MS2 run on Al₂BAs₃ (space group P3m1, No. 156) finished: unit cell volume (6 atoms) = 119.1 Å³
SOGGA11 run on Fe₆InPb₅ (space group Imm2, No. 44) finished: unit cell volume = 485.3 Å³, number of atoms in the cell = 24, volume per atom = 20.22 Å³
PET-OMat-S (machine-learned potential) run on WRu₃In₂ (space group P4/mmm, No. 123) finished: cell volume (Z = 1) = 97.89 Å³
EAM (force field) run on FeCo2Pt5 (space group Amm2) finished: conventional cell volume = 214.5 Å³, number of atoms in the cell = 16